Task: estimate the PET-OMat-S (machine-learned potential) result for Ta₂VOs in Fm-3m, #225.
Answer: cell volume V 254.6 Å³ and number of formula units Z 4

Q: What does rMS-RPBEl give for Ba₃ScTi₂O₉ in P-3m1, #164 (remark: doubtful)?
A: The cell volume V is 206.1 Å³ and the number of atoms in the cell is 15.

Q: What does r²SCAN+rVV10 give for Sc₃ZrSb₄ in Cmmm, #65?
A: The cell volume V is 399.0 Å³ and the number of formula units Z is 2.

Task: estimate the hybrid DFT (HSE06) result for K₄H₄TeS₃ in P1, #1.
Answer: cell volume V 288.1 Å³ and number of atoms in the cell 12

Q: What does DFT (r2SCAN) give for In4AlAs5 in I-4m2?
A: The cell volume V is 545.2 Å³ and the number of atoms in the cell is 20.

Task: estimate the MACE-MPA-0 (machine-learned potential) result for Pb₂SnHgTe₄ in P2/m, #10.
Answer: cell volume V (8 atoms) 264.2 Å³ and volume per atom 33.02 Å³

Task: estimate the DFT (r2SCAN) result for LiGdCd₁₀O₈S₄ in P1, #1.
Answer: cell volume V (Z = 1) 428.6 Å³

Q: What does MACE-MPA-0 (machine-learned potential) give for Ba₂SrPbO₅ in P-42m, #111?
A: The cell volume V (Z = 1) is 188.5 Å³.

Task: estimate the DFT (r2SCAN) result for Ba₂Zn₆Si₃ in P-62m, #189.
Answer: cell volume V 228.4 Å³ and number of atoms in the cell 11

Q: What does DFT-PBE give for WSe₃ in P4/nmm, #129 (remark: doubtful)?
A: The cell volume V is 304.6 Å³ and the number of formula units Z is 2.

Q: What does r²SCAN+U give for Fe₂HfSnO₆ in P1, #1?
A: The cell volume V is 116.5 Å³ and the number of atoms in the cell is 10.

Q: What does DFT (r2SCAN) give for Hf₄AlGe in I422, #97?
A: The cell volume V is 235.8 Å³ and the number of atoms in the cell is 12.